Simulation summary

[HSE06 + spin-orbit coupling] GaTe in R3m, no. 160: undoped conductivity over relaxation time (a, 600 K) = 0.00078 ×10¹⁸ per Ω m s, undoped conductivity over relaxation time (a, 900 K) = 0.024 ×10¹⁸ per Ω m s, undoped conductivity over relaxation time (c, 600 K) = 0.0015 ×10¹⁸ per Ω m s, undoped conductivity over relaxation time (c, 900 K) = 0.042 ×10¹⁸ per Ω m s
[r²SCAN] V4Mn5Ru in P4/mmm: formation energy = -0.2 eV/atom
[r²SCAN] Co in the Cu matrix (T = 800 K): free energy of segregation to grain boundaries = -0.088 eV, segregation energy at the deepest site = -0.074 eV, volume added per dissolved atom = 0.419 Å³
[LDA] TlLiCu₂Br₄ in I222, no. 23 (remark: doubtful: it includes the strain energy of another functional's geometry): formation energy = -0.8 eV/atom
[r²SCAN] HfFeH₃ in Cmcm, no. 63: mean Bader charge (Hf) = 1.90 e, mean Bader charge (Fe) = -0.25 e, mean Bader charge (H) = -0.55 e
[r²SCAN] CaCoAsH in P4/nmm, no. 129, (102)-oriented surface: surface energy = 0.8 J/m2
[r²SCAN] YScAu₂Sn₂ in Pm, no. 6: mean Bader charge (Y) = 1.75 e, mean Bader charge (Sc) = 1.65 e, mean Bader charge (Au) = -1.60 e, mean Bader charge (Sn) = -0.10 e
[r²SCAN] CaInGa6 in Pmm2: absorption of a small sphere in water (400 to 700 nm) = 8.1 μm²/μm³, absorption of a small sphere in water (700 to 1350 nm) = 2.2 μm²/μm³
[MS-B86bl] Rh₃S₈ in R3̄, no. 148, Br atom occupying a S lattice site (Br_S) (4-fold site), 1/24 substitution: density of states within about 0.4 eV of the Fermi level = 0.241 states/eV per atom
[r²SCAN] YCo2B2C in I4/mmm (remark: metallic, and in good metals electrons carry most of the heat): bulk over shear modulus = 2.20, longitudinal sound speed = 7.03 km/s, transverse sound speed = 3.74 km/s, mean sound speed = 4.18 km/s, Debye temperature = 564 K, minimum lattice thermal conductivity = 1.7 W/(m K)
[r²SCAN] GdFe₂Ge₂ in I4/mmm, no. 139: site moments (Gd) = 7.07 μB, site moments (Fe) = 2.73 μB, site moments (Ge) = -0.08 μB
[r²SCAN+U] Ta2V0.917Mg0.083O6 in P42/mnm, random alloy: mean sizes of spin moments in atomic spheres (V) = 2.14 μB
[vdW-DF3-opt2] Al₃N₂As in P3m1, no. 156, at the lattice parameters of Al₃N₂P: computed band gap = 0.0 eV
[r²SCAN] Ra2NpO2(PO4)2 in C2/m: site moments (Np) = 0.80 μB
[GGA-PBEsol] Y2V2O7 in Fd-3m, +2.25% biaxial strain in the (111) plane: density of states within about 0.4 eV of the Fermi level = 0.473 states/eV per atom, spin polarisation near the Fermi level = 98.14 %, largest spin moment on one atom = 0.892 μB, energy relative to the unstrained cell = 10.86 meV/atom, mean in-plane stress, positive in tension = 6.940 GPa
[r²SCAN+DMFT at 600 K with a fixed double counting, paramagnetic] NiCoSe₄ in P2₁/c, no. 14, double counting: fixed, bands: r2scan, kelvin: 600: paramagnet's gap by DMFT = 0.0 eV, paramagnet's largest lasting local moment along one axis by DMFT = 0.34 μB, largest instantaneous local moment along one axis by DMFT = 1.37 μB
[r²SCAN] Ag₄In₃Sn in Pmm2, no. 25: mean Bader charge (Ag) = -0.34 e, mean Bader charge (In) = 0.37 e, mean Bader charge (Sn) = 0.25 e
[r²SCAN] PtCuZn in P3m1, no. 156: interband ε2 (0.5 eV) = 4.6, interband ε2 (0.75 eV) = 6.6, interband ε2 (1 eV) = 23, interband ε2 (1.25 eV) = 21, interband ε2 (1.5 eV) = 21, interband ε2 (2 eV) = 17
[HSE06] cassiterite (SnO₂), N–Sb defect pair (N_O–Sb_Sn) (remark: N_O–Sb_Sn(+6) may not be converged; the host may rearrange around N_O–Sb_Sn(+6); N_O(+5) can rearrange into a lower defect; N_O(+5) may not be converged; the host may rearrange around N_O(+5)): binding energy (positive if they attract) (N_O(+5) + Sb_Sn(+1) → N_O–Sb_Sn(+6)) = -0.68 eV
[r²SCAN+rVV10] Rb₄Np₃SbTe₈ in R3̄m, no. 166, 121Sb Mössbauer resonance: isomer shift against InSb (Sb) = -7.09 mm/s, quadrupole coupling (Sb) = 2.20 mm/s, field gradient Vzz (Sb) = -5.02 ×10²¹ V/m², field gradient's asymmetry (Sb) = 0.03
[r²SCAN+rVV10] C₈H₈EuNO₉ in P1̄, no. 2: effective density of valence states at 300 K = 5.4e+20 per cm³, distance to the next valence band of its spin = 0.02 eV, distance to the valence top of the other spin = 0.05 eV
[r²SCAN] ZrFe₄Ni in F4̄3m, no. 216: net magnetic moment = 1.6 μB/atom
[HSE06] TeSeO₄ in C222₁, no. 20: computed band gap = 4.0 eV
[r²SCAN] V₆CN₂ in P4₂/mnm, no. 136: field gradient Vzz (C) = 0.44 ×10²¹ V/m², field gradient's asymmetry (C) = 0.43, field gradient Vzz (N) = 0.46 ×10²¹ V/m², field gradient's asymmetry (N) = 0.02, quadrupole coupling size (N) = 0.225 MHz, highest NQR line (N) = 0.170 MHz